At the r2SCAN level, Cr2FeC (#62) shows a magnetic moment of 1.43 μB per formula unit. At the r2SCAN level, ScGaO3 (#62) shows a magnetic moment of 0.00 μB per formula unit. According to r2SCAN, La2FeGe4 (#38) (remark: other calculations of this phase find no net moment) has a magnetic moment of 2.68 μB per formula unit. At the r2SCAN-L level, USTe (P4/nmm) (remark: another spin order may be lower) shows a magnetic moment of 2.00 μB per formula unit. According to r2SCAN, LiF (lithium fluoride) (#62) has a magnetic moment of 0.00 μB per formula unit. According to r2SCAN, Sc2FeGeC (#123) has a magnetic moment of 0.00 μB per formula unit. According to r2SCAN+rVV10, BaSr2BN3 (#99) has a magnetic moment of 0.00 μB per formula unit. According to PBEsol+SOC, ScCr2AlO6 (#146) has a magnetic moment of 6.00 μB per formula unit.